Simulation summary

| Crystal | Symmetry | Case | Method | Hole mobility from full matrix elements [cm²/(V s)] |
|---|---|---|---|---|
| zinc-blende BP | F-43m | - | full matrix elements in PBEsol, on HSE06's bands | 1100 |
| thortveitite-type Sc2Si2O7 | - | carriers: holes | full matrix elements in PBEsol, on HSE06's bands | 3 |